First-principles data

DFT (PBEsol) predicts that RbNaZn2P2 [P-3m1] has a volume of the unit cell (6 atoms) of 134.1 Å³ and a volume per atom of 22.36 Å³.
PET-OMAD-S+D3(BJ) (machine-learned potential) predicts that HfZrCl$_{8}$ [P2, no. 3] has a cell volume V of 255.1 Å³ and a number of formula units Z of 1.
DFT (r2SCAN) gives AgInSiS$_{4}$ [I$\bar{4}$, no. 82] a unit cell volume (14 atoms) of 338.9 Å³.
DFT (r2SCAN) predicts that Ni$_{2}$PtAu [P4/nmm, no. 129] has a unit cell volume (Z = 2) of 108.6 Å³ and a volume per atom of 13.58 Å³.
PBE+SOC gives B2 RhAl a unit cell volume of 27.05 Å³ and a number of formula units Z of 1.
DFT (r2SCAN) gives Y$_{2}$NbRh$_{3}$ [R$\bar{3}$m, no. 166] a cell volume V (hexagonal axes, 18 atoms) of 335.9 Å³.
SevenNet-0 (machine-learned potential) gives pyrite-type TiO$_{2}$ [Pa$\bar{3}$, no. 205] a volume of the conventional unit cell of 116.2 Å³ and a number of atoms in the cell of 12.
MACE-MPA-0 (machine-learned potential) gives Sn$_{3}$PO$_{4}$F$_{3}$ [R3, no. 146] a conventional cell volume (hexagonal axes, 33 atoms) of 616.1 Å³.
DFT (PBEsol) predicts that MoB [P$\bar{6}$m2, no. 187] has a volume of the unit cell of 22.28 Å³, a number of atoms in the cell of 2 and a volume per atom of 11.14 Å³.
DFT (PBEsol) gives Ca$_{2}$Nb$_{2}$SnGe [Cmcm, no. 63] a cell volume V of 544.3 Å³, a number of formula units Z of 4 and a volume per atom of 22.68 Å³.
DFT (PBE) predicts that InAlO$_{3}$ [P6$_{3}$/mmc, no. 194] has a volume of the unit cell of 112.4 Å³ and a number of atoms in the cell of 10.
B3LYP predicts that B2 ScAl [Pm-3m] has a cell volume V (2 atoms) of 38.68 Å³.
DFT (r2SCAN) gives BaSrSc2Rh4 [P4/mmm] a unit cell volume of 160.3 Å³ and a number of atoms in the cell of 8.
DFT (r2SCAN) gives CdFe$_{2}$SiP [I4mm, no. 107] a cell volume V (Z = 2) of 135.4 Å³.
r²SCAN+rVV10 gives CaSn$_{3}$Se$_{4}$ [Pm$\bar{3}$m, no. 221] a unit cell volume (Z = 1) of 213.0 Å³ and a volume per atom of 26.63 Å³.
hybrid DFT (HSE06) gives BaGd$_{2}$NiO$_{5}$ [Immm, no. 71] a unit cell volume of 252.7 Å³, a number of atoms in the cell of 18 and a volume per atom of 14.04 Å³.